According to HISS, SnPb3S4 (P4/mmm) has a unit cell volume of 207.1 Å³ and a number of formula units Z of 1. At the r2SCAN+D3(BJ)-ATM level, ordered Zr0.5Ti2.5C2 (P3m1) shows a unit cell volume (10 atoms) of 127.2 Å³. According to r2SCAN, Pd3Bi2S2 (I213) has a unit cell volume (28 atoms) of 591.4 Å³ and a volume per atom of 21.12 Å³. According to PET-OMat-S (machine-learned potential), Cr2SbTe (P-6m2) has a unit cell volume of 87.27 Å³ and a number of formula units Z of 1.